Computed values

Q: What does r²SCAN+U give for the (1 0 0) face of clinopyroxene NaGe2VO6 (outermost layer a half-occupied layer of NaV, subsurface O)?
A: The E − E_VBM of occupied surface states is 0.46 eV and the mean in-plane tensile surface stress is -3.1 N/m.

Task: estimate the r²SCAN+U result for rhombohedral CrAl3O6 [R3].
Answer: maximum on-site magnetic moment 2.42 μ_B, saturation magnetization 0.00 T and energetic preference for ferromagnetism over the lowest-lying alternative ordering -1.6 meV per magnetic atom

Task: estimate the MACE-MPA-0 (machine-learned potential) result for Na on the As site (6-fold site) in monoclinic As2Se3 [C2/m] (substitution level 1/12) (remark: doubtful: it includes the strain energy of another functional's geometry).
Answer: energy of substitution -1.1 eV

Task: estimate the r²SCAN+rVV10 result for P4_2/mnm MoO2 (001) with a Pmc2_1 ScAlN2 (010) overlayer (remark: an idealized interface; this method failed its lab check).
Answer: inverse interfacial capacitance density including ionic relaxation -0.3 m²/F and ΔEOT (relaxed ions) -0.1 Å

Task: estimate the r2SCAN result for tetragonal MgNaP [P4/nmm].
Answer: electron DOS effective mass 0.80 mₑ, N_c at 300 K 1.8e+19 per cm³, CB1–CB2 separation 0.00 eV, hole eff. mass 1.2 mₑ, hole density-of-states effective mass 3.1 mₑ and N_v at 300 K 1.4e+20 per cm³

Q: What does r2SCAN give for monoclinic InPt2Ba2 [C2/c]?
A: The D(E_F) is 0.30 per eV per atom.

Task: estimate the r2SCAN result for tetragonal Zn3Ba2As2O2 [I4/mmm].
Answer: electron DOS effective mass 0.35 mₑ, N_c at 300 K 5.3e+18 per cm³, CB1–CB2 separation 0.04 eV, hole eff. mass 0.44 mₑ, hole density-of-states effective mass 1.4 mₑ and N_v at 300 K 4e+19 per cm³

Q: What does r2SCAN give for monoclinic Ta2Zr2C3 [C2/m]?
A: The shear modulus μ is 150 GPa, the modulus of elasticity in tension is 366 GPa, the Poisson's ratio σ is 0.22, the mass per unit volume is 10.1 g/cm^3, the modulus of hydrostatic compression is 217 GPa and the elastic anisotropy (universal index) is 0.26.

Task: estimate the r²SCAN with HSE06 band edges result for an O vacancy in monoclinic BiO2 [C2/c] (8f (0.09, 0.08, 0.98)) (remark: further charges may be stable).
Answer: transition level (0/2+) above E_v 1.37 eV, transition level (0/2+) below E_c 0.97 eV, transition level (2-/0) above E_v 2.08 eV and transition level (2-/0) below E_c 0.26 eV

Task: estimate the r²SCAN+U result for monoclinic FeLi2SiO4 [P2_1/c].
Answer: rms displacement of Si along the a axis at 298 K 0.068 Å, u_rms(Si) along b at 298 K 0.070 Å, u_rms,∥c(Si, 298 K) 0.072 Å, rms displacement of O along the a axis at 298 K 0.082 Å, u_rms(O) along b at 298 K 0.089 Å and u_rms,∥c(O, 298 K) 0.086 Å

Task: estimate the LDA result for monoclinic GaPtLa2 [P2_1/m] (remark: doubtful: it includes the strain energy of another functional's geometry).
Answer: E_f -0.8 eV atom⁻¹

Q: What does r²SCAN+rVV10 give for Ca3PbCl8 [R-3m]?
A: The ΔE_hull is 44 meV atom⁻¹, the cohesion energy is 4.12 eV atom⁻¹, the mass per unit volume is 3.02 g/cm^3 and the energy of formation including the spin-orbit interaction is -2.402 eV atom⁻¹.

Task: estimate the dielectric-dependent PBE0 result for amorphous Al0.9Lu0.1O1.5 on GaN (remark: a learned potential made the glass).
Answer: calculated band gap of the dielectric 6.839 eV

Q: What does LDA give for tetragonal CdNaKTe2 [I-4m2]?
A: The hole conductivity effective mass (directional harmonic mean) is 0.224 mₑ, the G_VRH is 8.05 GPa, the E_VRH is 21.92 GPa, the elastic stiffness coefficient c11 is 47.49 GPa and the elastic stiffness coefficient c12 is 13.79 GPa.

Task: estimate the HSE06 result for monoclinic Ca3Ge2As4 [P2_1/c].
Answer: thermoelectric power of the undoped crystal along its lowest-resistivity direction at 600 K -361 μV K⁻¹, thermoelectric power of the undoped crystal along its lowest-resistivity direction at 900 K -370 μV K⁻¹, undoped Seebeck coefficient along the second-best conducting direction at 600 K -122 μV K⁻¹, undoped Seebeck coefficient along the second-best conducting direction at 900 K -32 μV K⁻¹, thermoelectric power of the undoped crystal along its least conducting principal axis at 600 K 558 μV K⁻¹ and thermoelectric power of the undoped crystal along its least conducting principal axis at 900 K 263 μV K⁻¹

Task: estimate the r2SCAN result for monoclinic LaC2AtO6 [C2/c].
Answer: ΔE_hull 43 meV atom⁻¹, mass per unit volume 5.05 g/cm^3 and energy of formation including the spin-orbit interaction -1.917 eV atom⁻¹

Task: estimate the r2SCAN result for orthorhombic Nb2CaO4 [Pbcm].
Answer: bulk/shear modulus ratio 1.90, longitudinal wave velocity 7.20 km s⁻¹, S-wave velocity V_S 4.01 km s⁻¹, average sound velocity 4.46 km s⁻¹, characteristic Debye temperature Θ 571 K and lower limit of lattice thermal conductivity 1.6 W m-1 K-1

Q: What does r²SCAN+rVV10 give for monoclinic RhNi2Te3 [P2_1/m]?
A: The 3d-projected local density of states at the Fermi level per eV per nickel atom is 0.72, the 4d-projected local density of states at the Fermi level per eV per rhodium atom is 0.74, the 5s-projected local density of states at the Fermi level per eV per tellurium atom is 0.017 and the 5p-projected local density of states at the Fermi level per eV per tellurium atom is 0.55.

Task: estimate the r2SCAN result for rhombohedral TaNaN2 [R-3m].
Answer: m_h* (ab plane) 0.30 mₑ and hole effective mass along the c axis 16 mₑ

Q: What does r²SCAN+rVV10 shifted to the HSE06 gap give for tetragonal AuAgCs4Br2 [I4/mmm]?
A: The ordinary refractive index at 589 nm is 2.19 and the refractive index n in the crystallographic c direction at λ = 589 nm is 2.16.

Task: estimate the MACE-MPA-0+D3(BJ) (machine-learned potential) result for monoclinic Bi2BaO4 [C2/m].
Answer: lowest optical phonon frequency at Γ (imaginary shown as negative) 34.83 1/cm

Q: What does r²SCAN with HSE06 band edges give for an O vacancy in orthorhombic LiVO5Te [P2_12_12_1] (4a position (0.18, 0.68, 0.08), optimal growth conditions for forming this defect) (remark: further charges may be stable)?
A: The midgap formation energy is 0.17 eV.

Task: estimate the r²SCAN+rVV10 result for orthorhombic Bi3Rh [Pnma].
Answer: absorptive part of the interband relative permittivity at 0.5 eV 58, absorptive part of the interband relative permittivity at 0.75 eV 42, absorptive part of the interband relative permittivity at 1 eV 33, absorptive part of the interband relative permittivity at 1.25 eV 30, absorptive part of the interband relative permittivity at 1.5 eV 29 and absorptive part of the interband relative permittivity at 2 eV 26

Q: What does r²SCAN+rVV10 give for C4H6ClLiO6 [P-1]?
A: The bulk/shear modulus ratio is 2.34, the longitudinal wave velocity is 3.70 km s⁻¹, the S-wave velocity V_S is 1.93 km s⁻¹, the average sound velocity is 2.16 km s⁻¹, the characteristic Debye temperature Θ is 300 K and the lower limit of lattice thermal conductivity is 0.92 W m-1 K-1.

Task: estimate the r2SCAN result for tetragonal Pt12Ni3Cr [P4/mmm].
Answer: shortest Ni–Pt bond length 2.72 Å, distance between nearest platinum atoms 2.72 Å and shortest Cr–Pt bond length 2.73 Å

Q: What does r2SCAN give for tetragonal Al2Pt9Rh [P4/mmm]?
A: The rhodium 4d occupation number per atom is 8.1, the mean energy of the filled rhodium 4d states measured from the Fermi level is -2.77 eV, the platinum 5d occupation number per atom is 8.9, the mean energy of the filled platinum 5d states measured from the Fermi level is -3.68 eV, the aluminum 3p occupation number per atom is 2.1 and the mean energy of the filled aluminum 3p states measured from the Fermi level is -5.16 eV.

Task: estimate the r²SCAN+U result for tetragonal Th3Ce2O9 [I-4m2].
Answer: saturation magnetization 0.11 T

Task: estimate the r²SCAN+U result for orthorhombic Fe5O4F8 [Cmmm].
Answer: bulk/shear modulus ratio 2.24, longitudinal wave velocity 6.32 km s⁻¹, S-wave velocity V_S 3.34 km s⁻¹, average sound velocity 3.73 km s⁻¹, characteristic Debye temperature Θ 495 K and lower limit of lattice thermal conductivity 1.4 W m-1 K-1

Task: estimate the r²SCAN+rVV10 shifted to the HSE06 gap result for triclinic KCsSiOSe2 [P-1].
Answer: zero-frequency electronic refractive index 1.89, ε_inf 3.56, refractive index at 589 nm 1.94, long-wavelength Δn 0.214, Δn at 589 nm 0.249 and V-number 22

Q: What does HSE06 give for tetragonal BaLi2GeTe4 [I-42m]?
A: The calculated energy band gap is 0.9 eV.

Task: estimate the r²SCAN+rVV10 result for trigonal Bi2Na2Rb3Fr [P3m1].
Answer: shortest Na–Bi bond length 3.35 Å, shortest Rb–Na bond length 3.83 Å, shortest Rb–Bi bond length 3.85 Å and shortest Fr–Bi bond length 3.97 Å

Task: estimate the r²SCAN+rVV10 result for Pnma PtSi (011) with an I4/mmm Y2BiO2 (101) overlayer.
Answer: ideal work of separation 1.66 J m⁻², d_min (film–substrate) 1.69 Å and junction contact potential -2.84 eV